## baddeleyite-type HfO2, barium substituting for hafnium paired with indium substituting for hafnium (Ba_Hf–In_Hf)
HSE06 results
remark: the host may rearrange around Ba_Hf–In_Hf(0); shallow levels aren't counted
highest stable charge: 0 e